DFT results

Crystal  Space group  Method  K [GPa]
La8InBi5  #82  r2SCAN+rVV10  50.2
La4CoCu2  #12  r2SCAN  35.6
Ba2Ir3O9  #197  r2SCAN  87.2
BiTeO4  #9  r2SCAN  78.3